{"compound": "LuO₂", "space_group": "C2/m", "method": "r²SCAN", "volume of the conventional unit cell (Z = 4) [Å³]": 145.2}